{"formula": "Ac2In4PtTl4", "sg": "P4/mmm", "xc": "r²SCAN", "V/N [A^3/atom]": 27.8}
{"formula": "AuPSi", "sg": "P63mc", "xc": "HSE06", "V/N [A^3/atom]": 20.4}
{"formula": "BaI2O6", "sg": "Cm", "xc": "optB86b-vdW", "V/N [A^3/atom]": 18.4}
{"formula": "CaMgN4Zr2", "sg": "P2/m", "xc": "r²SCAN", "V/N [A^3/atom]": 12.5}